{"formula": "francium tin telluride Fr₂Sn₃Te₅", "sg": "C2/m", "xc": "r2SCAN+rVV10", "zz component of the Fr electric-field-gradient tensor in its principal axis system [×10²¹ V/m²]": -10.6, "EFG asymmetry (Fr)": 0.49}
{"formula": "BaSrHgSn", "sg": "Amm2", "case": "(015) surface", "xc": "r2SCAN meta-GGA", "surface energy σ [J/m^2]": 0.47}
{"formula": "SrMg2Al2N4", "sg": "Cm", "case": "at 300 K", "xc": "r2SCAN meta-GGA", "100 × F_cubic/F_harmonic at classical thermal displacements": 14, "percentage contribution of four-phonon processes to the scattering of heat-carrying phonons": 5, "wave-like tunneling share of κ_L in percent": 2}
{"formula": "barium strontium molybdenum oxide Ba₂SrMoO₆", "sg": "I4/m", "xc": "r2SCAN meta-GGA", "in-plane (ab) electron effective mass [mₑ]": 1.2, "m_e* along c [mₑ]": 0.75}
{"formula": "Ca₂LaCu₄Ga₂ intermetallic", "sg": "C2/m", "xc": "r2SCAN meta-GGA", "color coordinate L*": 82, "redness (a*)": -1, "b*": 9, "CIELAB chroma": 9}
{"formula": "TaMnRu₂ intermetallic", "sg": "P4/mmm", "xc": "r2SCAN meta-GGA", "maximum spin moment within an atomic sphere [Bohr magnetons]": 3.89}
{"formula": "calcium copper oxide CaCu₂O₃", "sg": "Cmmm", "xc": "r2SCAN and HSE06", "static dielectric constant ε_0": 11.6}
{"formula": "Sn₁₅GeS₃₂", "sg": "R3̄m", "xc": "r2SCANh", "computed energy band gap [eV]": 1.99}
{"formula": "C40 TiSi₂", "expt.": "TiSi2 (Fddd): formation enthalpy -42.9 kcal/mol (298 K)", "xc": "r2SCAN meta-GGA", "heat of formation [eV/atom]": -0.51}
{"formula": "Ti₂NbV₂Fe intermetallic", "sg": "C2/m", "case": "-4.5% equibiaxial strain in (100)", "xc": "DFT-LDA", "density of electronic states g(E) within roughly 0.2 eV on either side of the Fermi level [states/eV per atom]": 0.918}
{"formula": "TiNbSn intermetallic", "sg": "Cmcm", "case": "(001) surface plane, TiNbSn-terminated, with TiNbSn beneath", "xc": "r2SCAN meta-GGA", "work function Φ [eV]": 4.26}
{"formula": "Cm₅Ru₂O₁₂", "sg": "C2/m", "xc": "r2SCAN meta-GGA", "absolute local spin moment on curium including SOC [Bohr magnetons]": 6.16, "Ru-site μ_spin magnitude (incl. SOC) [Bohr magnetons]": 1.27}
{"formula": "CdHg4SeTe4", "sg": "R3m", "case": "+3% biaxial strain in the (11-20) plane", "xc": "r2SCAN meta-GGA", "frequency of the lowest Γ-point optical mode (negative values denote imaginary frequencies) [cm^-1]": 16.73}
{"formula": "rubidium silver platinum bromide RbAgPtBr₆", "sg": "P312", "xc": "r2SCAN+SOC", "spin splitting ΔE_VB [meV]": 7, "CB spin splitting [meV]": 11}
{"formula": "PtBi₃ intermetallic", "sg": "Im3̄", "xc": "r2SCAN+rVV10", "plasma frequency [eV]": 3.58, "square root of the mean-square Fermi velocity [×10⁵ m/s]": 5.20, "resistivity–mean free path product (ρλ) [×10⁻¹⁶ Ω m²]": 22.2}
{"formula": "Sb₂AsS₂", "sg": "C2/m", "case": "electrons in the conduction band", "xc": "r2SCAN+SOC", "remark": "The undoped crystal's own electrons and holes change the coefficient by 10 μV/K or more up to 10¹⁸ per cm³ at 600 K and up to 10¹⁹ at 900 K, and the second set's often at heavier doping and lower temperature too. Those values hang on the gap, and on giving electrons and holes the same relaxation time. r2SCAN usually makes a gap too narrow. HSE06 gives these bands a gap of 0.59 eV", "Seebeck coefficient α for a doping density of 1e+18/cm³ at 600 K [uV/K]": -295, "Seebeck coefficient α for a doping density of 1e+19/cm³ at 600 K [uV/K]": -281, "Seebeck coefficient α for a doping density of 1e+20/cm³ at 600 K [uV/K]": -125, "Seebeck coefficient α for a doping density of 1e+21/cm³ at 600 K [uV/K]": -69}
{"formula": "sodium cadmium phosphide Na₄CdP₂", "sg": "P2₁/m", "xc": "r2SCAN+rVV10", "mean atomic volume [A^3/atom]": 22.1}
{"formula": "LaIrIn intermetallic", "sg": "Pnma", "xc": "r2SCAN meta-GGA", "imaginary dielectric function ε_2 (interband only) at 3 eV": 16, "imaginary dielectric function ε_2 (interband only) at 5 eV": 8.5}
{"formula": "CsKRhF6", "sg": "P312", "xc": "r2SCAN shifted to the HSE06 gap", "computed energy difference ΔE (absorption onset minus band gap) [eV]": 0.09, "absorption threshold for vertical transitions at α = 10 μm⁻¹ [eV]": 5.21, "589 nm absorption coefficient due to k-conserving transitions [per μm]": 0.00, "theoretical maximum power conversion efficiency of a 0.5 μm thick solar cell from direct absorption [%]": 1.9}
{"formula": "LaMoF6", "sg": "C2/m", "xc": "r2SCAN+U", "number of 2p electrons per fluorine atom in filled states": 5.5, "occupied F 2p band centre relative to the VBM [eV]": -4.30}
{"formula": "Sn(SCN)F", "sg": "Pnma", "case": "electrons in the conduction band", "xc": "r2SCAN+SOC", "(PF/τ)_max (300 K) [×10¹⁰ W/(m K² s)]": 20, "(PF/τ)_max (600 K) [×10¹⁰ W/(m K² s)]": 35, "(PF/τ)_max (900 K) [×10¹⁰ W/(m K² s)]": 49}
{"formula": "Zr₂₄AsO₄₇", "sg": "P1", "xc": "DFT (PBEsol)", "mean atomic volume [A^3/atom]": 11.7}
{"formula": "AgPtPS₂", "sg": "Cmc2₁", "xc": "r2SCAN meta-GGA", "VB1–VB2 splitting [eV]": 0.49}
{"formula": "SrMgS2O8", "sg": "R-3", "xc": "DFT (PBEsol)", "frequency of the lowest Γ-point optical mode (negative values denote imaginary frequencies) [cm^-1]": 93.37, "one-third of the trace of the high-frequency dielectric tensor": 2.796, "zero-frequency electronic refractive index (directional average)": 1.672, "birefringence Δn (n_e − n_o)": -0.028}
{"formula": "fluorite-type LuH₂", "sg": "Fm3̄m", "xc": "LAK", "density of electronic states g(E) within roughly 0.4 eV on either side of the Fermi level [states/eV per atom]": 0.178}
{"formula": "Ba2SrRuO6", "sg": "I4/m", "case": "at 300 K", "xc": "r2SCAN meta-GGA", "100 × F_cubic/F_harmonic at classical thermal displacements": 16, "percentage contribution of four-phonon processes to the scattering of heat-carrying phonons": 27, "wave-like tunneling share of κ_L in percent": 32}
{"formula": "C7H7CoNO6", "sg": "C2/c", "xc": "r2SCAN+rVV10", "C44 [GPa]": 9.4, "C55 [GPa]": 6.1, "C66 [GPa]": 19.4, "C15 [GPa]": 1.5, "C25 [GPa]": -0.9, "C35 [GPa]": 2.4}
{"formula": "Tb3WB7", "sg": "Cmcm", "xc": "r2SCAN meta-GGA", "remark": "metallic, and in good metals electrons carry most of the heat", "Pugh's ductility index (B/G)": 1.16, "P-wave velocity V_P [km s⁻¹]": 6.42, "transverse acoustic velocity [km s⁻¹]": 4.07, "average sound velocity [km s⁻¹]": 4.47, "Debye temperature (Θ_D) [K]": 581, "minimal lattice thermal conductivity (k_min) [W/m-K]": 1.5}
{"formula": "calcium silver antimonide Ca₂AgSb₂", "sg": "C2/m", "xc": "r2SCAN+rVV10", "zz component of the Ag electric-field-gradient tensor in its principal axis system [×10²¹ V/m²]": 6.16, "EFG asymmetry (Ag)": 0.86}
{"formula": "GdRh₅ intermetallic", "sg": "P6/mmm", "xc": "r2SCAN meta-GGA", "worst-axis ρ_0λ [×10⁻¹⁶ Ω m²]": 8.60, "current spin polarization [%]": 2}
{"formula": "Ag₂TiI₆O₁₈", "sg": "R3̄", "xc": "r2SCAN meta-GGA", "average Ag Bader charge [e]": 0.79, "average Ti Bader charge [e]": 2.39, "average I Bader charge [e]": 2.70, "average O Bader charge [e]": -1.12}
{"formula": "rutile SnO₂", "sg": "P4₂/mnm", "case": "Hᵢ–Zn_Sn", "xc": "PBE0", "remark": "the host may rearrange around Zn_Sn–H_i(+1)", "E_bind (positive means attraction) for Zn_Sn× + Hᵢ• -> (Zn_Sn-Hᵢ)• [eV]": 0.85}